DFT results

| formula | space group | method | result |
|---|---|---|---|
| Zn6Au5Mn | #71 | r2SCAN | magnetic moment on the manganese atom 4.08 μB |
| Co6Mn5Ge | #71 | r2SCAN | magnetic moment on the germanium atom -0.08 μB |